Formula & Symmetry & Method & Unit cell volume [Å³] & Number of formula units Z & Volume per atom [Å³] \\
\hline
WMoGeSi₃ & P4/mmm & HSE06 hybrid DFT & 164.2 & 2 & 13.69 \\